DFT results

r²SCAN+rVV10 predicts that V3Sn (110) (Pm-3n) on a copper indium diselenide (110) (I-42d) substrate has a minimum atom–atom distance between film and substrate of 2.39 Å and an interface dipole of -1.21 eV. r²SCAN+rVV10 predicts that silica (001) (P41212) on a xenon (100) (Fm-3m) substrate has a minimum atom–atom distance between film and substrate of 2.64 Å. r²SCAN+rVV10 gives gold (111) (Fm-3m) on a Sr2ZnN2 (110) (I4/mmm) substrate a minimum atom–atom distance between film and substrate of 2.31 Å and an interface dipole of 2.62 eV. r²SCAN+rVV10 gives P63/mmc Sm(0001) on C2/c ZnSiO3(110) a minimum atom–atom distance between film and substrate of 2.34 Å and an interface dipole of -1.58 eV.